DFT results

formula & space group & theory & result & experiment \\
\hline
TlFeSe$_{2}$ & #12 & r²SCANh & band gap by r2SCANh 1.78 eV; excess of the least direct gap over the band gap by r2SCANh 0.17 eV & band gap 0.68 eV (electrical conductivity vs temperature) \\
vanadium(IV) chloride & #10 & r²SCANh & band gap by r2SCANh 1.91 eV; excess of the least direct gap over the band gap by r2SCANh 0.19 eV & - \\
scacchite (manganese dichloride) & - & r²SCANh & band gap by r2SCANh 4.24 eV; excess of the least direct gap over the band gap by r2SCANh 0.89 eV & - \\
CuNiO(SO$_{4}$) & #15 & r²SCANh & band gap by r2SCANh 2.61 eV & - \\